DFT results

r²SCAN run on Ti6TaSn3 [P21/m] finished: unit cell volume = 366.8 Å³, number of formula units Z = 2